Compound  Space group  System  Theory  Remark  Result
HfZr4Ag  P4/mmm  -  r2SCAN  -  bandgap calculated with spin–orbit coupling (SOC) 0.00 eV
body-centered cubic Ta(100)/tetragonal NbP(001)  -  -  r2SCAN+rVV10  -  shortest nearest-neighbor distance across the interface 2.66 angstrom
W3Ni2  C2/m, monoclinic  -  r2SCAN  -  electronic density of states near the Fermi level (within about 0.2 eV) 0.490 states/eV per atom; G_VRH 113.4 GPa; aggregate Young's modulus Y (VRH) 300.5 GPa; Poisson's ratio from the Hill-averaged bulk and shear moduli 0.325; longitudinal sound velocity vl (polycrystalline) 5.188 km/s; polycrystalline shear wave velocity 2.643 km/s
SrCuSbSe3  P2_1/m, monoclinic  -  r2SCAN+rVV10  -  average electron effective mass 0.30 mₑ
CaCrO(AsO4)  C2/c, monoclinic  -  r2SCAN+U  -  average electron effective mass 2.00 mₑ
BaSrCrO4  P2_1/m, monoclinic  -  r2SCAN+U  -  elastic constant C44 18.2 GPa; elastic constant C55 36.4 GPa; elastic constant C66 5.9 GPa; elastic constant C15 -25.1 GPa; elastic constant C25 -1.7 GPa; elastic constant C35 -5.1 GPa
CuI-V  -  -  optB86b-vdW  -  net magnetization 0.00 Bohr magnetons per atom
Ni3Cu  R-3m  (11-20) surface, 7.4 Å film  WC  doubtful: it includes the strain energy of another functional's geometry  surface energy 2.89 J m⁻²
amorphous La0.41Ti0.32Hf0.27O1.795  -  -  r2SCAN+rVV10  a learned potential made the glass  mean Born charge of Hf 4.85 e; mean Born charge of La 4.29 e; mean Born charge of O -2.51 e; mean Born charge of Ti 4.50 e
Co2TaTe2  Pnma, orthorhombic  -  HSE06  -  calculated bandgap energy 0.00 eV
InBF4  Pnma, orthorhombic  hole transport  HSE06+SOC  The holes are so heavy that they may hop rather than move in bands, which the calculation assumes  thermopower at 300 K for a doping level of 1e+18 cm⁻³ 816 μV/K; thermopower at 300 K for a doping level of 1e+19 cm⁻³ 618 μV/K; thermopower at 300 K for a doping level of 1e+20 cm⁻³ 420 μV/K; thermopower at 300 K for a doping level of 1e+21 cm⁻³ 223 μV/K
orthorhombic Mo5TeO16(101) surface  -  -  r2SCAN  may be polar  surface energy 0.45 J m⁻²
Nb3Sb(PO4)6  R3, rhombohedral  -  r2SCAN  -  high-frequency dielectric constant 3.53; lattice contribution to the permittivity ε_latt 10.0; refractive index n 1.88; optical birefringence 0.042; reflectivity below the band gap 0.093; αe 53.9 Å³ per formula unit
Sr3Y2MoO9  P-3m1, trigonal  -  r2SCAN  -  E_form -3.15 eV per atom
CaZrZnGa  F-43m  -  MACE-MPA-0 (machine-learned potential)  -  lowest optical-branch frequency at the BZ center (negative for an imaginary mode) 104.7 cm-1
Y4Fe3Al16  P4/mmm, tetragonal  -  r2SCAN  metallic, and in good metals electrons carry most of the heat  bulk modulus divided by modulus of rigidity 1.31; longitudinal wave speed cL 6.79 km/s; sound velocity vT (shear mode) 4.18 km/s; mean sound speed 4.61 km/s; Debye characteristic temperature 525 K; minimal lattice thermal conductivity (k_min) 1.2 W m-1 K-1